Simulation summary

[a learned potential, harmonic, on a structure that the potential relaxed and DFT didn't] hexagonal Y2Ni2I [P63/mmc]: ω_upper/ω_lower of the lowest phonon gap (MLIP, 1 if none) = 1, E_ZP (ML potential) = 23.5 meV atom⁻¹, vibrational entropy at 298 K from a machine-learning potential = 203.0 J/(mol K)